[DFT-r2SCAN] Al₁₁Re₄ (space group P1̄, #2), neutral Re-on-Al antisite (site 5 of 6), 30-atom supercell, Re-rich conditions: formation energy E_f = 1.36 eV
[MS0] Cs₃H₂Br (space group P3̄m1, #164), neutral H self-interstitial, 24-atom supercell, elemental reference states (remark: doubtful: it includes the strain energy of another functional's geometry): formation energy E_f = 0.99 eV
[DFT-r2SCAN] ordered Si₀.₅Ge₀.₄Sn₀.₁ (space group Cm, #8), neutral Sn-on-Ge antisite (next to 2 Ge, 1 Si and 1 Sn), 30-atom supercell, elemental reference states: formation energy E_f = 0.38 eV
[DFT-HSE06] MgYAg6 (space group C2/m), neutral Ag vacancy (next to 8 Ag, 1 Mg and 3 Y), 32-atom cell, from the pure elements (remark: doubtful: it includes the strain energy of another functional's geometry): formation energy E_f = 0.77 eV
[SOGGA] ordered Sn₀.₅Ge₀.₅InP₂ (space group Fmm2, #42), neutral P-site vacancy (site 1 of 2), 32-atom supercell, elemental reference states (remark: doubtful: it includes the strain energy of another functional's geometry): formation energy E_f = 0.44 eV
[DFT-r2SCAN] LiBaF3 (space group Pm-3m), neutral Ba vacancy, Ba-rich: formation energy E_f = 14.05 eV
[DFT-PBEsol] Pd₃MoHf₄ (space group P4/mmm, #123), neutral Hf-site vacancy (8-fold site), 32-atom supercell, elemental reference states: formation energy E_f = 2.11 eV
[SevenNet-l3i5 (machine-learned potential)] ordered SrAg₂Sb₀.₅As₁.₅ (space group P4̄m2, #115), neutral Sr-site vacancy, 30-atom supercell, elemental reference states: formation energy E_f = 3.41 eV
[DFT-r2SCAN] orthorhombic perovskite OsNaO₃, neutral Os-site vacancy, Os-rich: formation energy E_f = 3.61 eV
[SevenNet-0 (machine-learned potential)] Co₇Zr₄Ge₆ (space group Im3̄m, #229), neutral Co-site vacancy (6-fold site), 34-atom supercell, elemental reference states: formation energy E_f = 0.55 eV
[DFT-r2SCAN] ilmenite-type TiZnO₃, neutral O-site vacancy, O-rich: formation energy E_f = 5.42 eV
[DFT-PBEsol] CuPt₅P (space group P4/mmm, #123), neutral Pt-site vacancy (12-fold site), 28-atom supercell, elemental reference states: formation energy E_f = 1.26 eV
[r²SCAN+D3(BJ)+SOC] Au12Ag3Ga (space group P4/mmm), neutral Au-on-Ag antisite (site 1 of 2), 32-atom cell, from the pure elements (remark: doubtful: it includes the strain energy of another functional's geometry): formation energy E_f = 0.23 eV
[DFT-r2SCAN] IrSc₃O (space group Cmcm, #63), neutral Sc-site vacancy (15-fold site), 30-atom supercell, elemental reference states: formation energy E_f = 2.49 eV
[DFT-HSE06] Pd9Cu2Zn (space group P4/mmm), neutral Pd vacancy (site 1 of 4), 48-atom cell, from the pure elements (remark: doubtful: it includes the strain energy of another functional's geometry): formation energy E_f = 1.07 eV
[DFT-r2SCAN] MgCN₂ (space group R3̄m, #166), neutral N-site vacancy, N-rich: formation energy E_f = 4.26 eV
[r²SCAN+rVV10] rhombohedral BiAlO3 (space group R3c), neutral Al vacancy, Al-rich: formation energy E_f = 11.19 eV
[DFT-r2SCAN] Al₆Ru (space group Cmcm, #63), neutral Ru-site vacancy, Ru-rich: formation energy E_f = 3.94 eV
[DFT-r2SCAN] ordered In₀.₇₅Ga₀.₂₅P₀.₃₇₅As₀.₆₂₅ (space group P1, #1), neutral In-site vacancy (site 5 of 6), 32-atom supercell, elemental reference states: formation energy E_f = 4.12 eV
[DFT-PBEsol] In₅AgMg₄ (space group P4/mmm, #123), neutral Mg-site vacancy (site 1 of 2), 40-atom supercell, elemental reference states: formation energy E_f = 0.65 eV
[DFT-r2SCAN] HfFe6Ga6 (space group Immm), neutral Ga vacancy (site 1 of 3), 26-atom cell, from the pure elements: formation energy E_f = 1.99 eV
[DFT-r2SCAN] ordered In₀.₂₅Al₀.₇₅As (space group P4̄3m, #215), neutral As-site vacancy, As-rich: formation energy E_f = 3.97 eV
[DFT-r2SCAN] Ir5Sn7 (space group I4mm), neutral Sn vacancy, site 4b at 0 0.5 0.09, Sn-rich: formation energy E_f = 1.78 eV
[rMS-RPBEl] Pd₃Se₄ (space group R3̄m, #166), neutral Se-site vacancy (site 2 of 2), 28-atom supercell, Pd-rich conditions (remark: doubtful: it includes the strain energy of another functional's geometry): formation energy E_f = 0.42 eV
[r²SCAN+SOC] Au₇Ca (space group Fm3̄m, #225), neutral Ca-site vacancy, 32-atom supercell, Au-rich conditions (remark: doubtful): formation energy E_f = 0.24 eV
[r²SCAN+rVV10] Ni₃Pt₂CoFe₂ (space group P4mm, #99), neutral Ni-on-Fe antisite (next to 4 Co, 4 Ni and 4 Pt), 32-atom supercell, elemental reference states (remark: doubtful: it includes the strain energy of another functional's geometry): formation energy E_f = 0.77 eV
[DFT-r2SCAN] In2GaP3 (space group R3), neutral Ga vacancy (site 1 of 2), 24-atom cell, from the pure elements: formation energy E_f = 4.77 eV
[PET-OMat-S (machine-learned potential)] Al₄Ni₃Ru₃Nb₂ (space group P1, #1), neutral Nb-on-Ru antisite (site 1 of 3), 36-atom supercell, elemental reference states: formation energy E_f = 1.24 eV
[DFT (LDA)] ordered Mg₀.₂₅Cd₀.₅Hg₀.₂₅Se (space group Pmm2, #25), neutral Hg-site vacancy, 32-atom supercell, elemental reference states (remark: doubtful: it includes the strain energy of another functional's geometry): formation energy E_f = 2.87 eV
[DFT-r2SCAN] Pt₅Mg₂Sb (space group Pbam, #55), neutral Pt-site vacancy (site 2 of 3), 32-atom supercell, elemental reference states: formation energy E_f = 1.01 eV
[DFT-r2SCAN] ordered Mg₀.₅Zn₀.₅O (space group P3m1, #156), neutral O-site vacancy, 1a site (0, 0, 0.61), O-rich conditions: formation energy E_f = 4.61 eV
[DFT-PBEsol] ordered Ga₀.₅Al₂.₅N₂P (space group Cm, #8), neutral Al-on-P antisite (site 2 of 2), 24-atom supercell, elemental reference states: formation energy E_f = 3.79 eV